Formula, Space group, Functional, E_above_hull [meV atom⁻¹], Energy of cohesion [eV atom⁻¹], Density of states at the Fermi energy [per eV per atom], Unenhanced Sommerfeld coefficient γ [mJ/(mol K²)], Crystallographic density Dx [g/cm^3], Formation energy with SOC [eV atom⁻¹]
rhombohedral Ag4SnP10, R3m, r²SCAN, 5, 3.31, 0.018, 0.6, 4.71, -0.074
tetragonal Y5Sb4Te, I4/mmm, r2SCAN+rVV10, 12, 5.01, 0.20, 4.8, 5.98, -1.465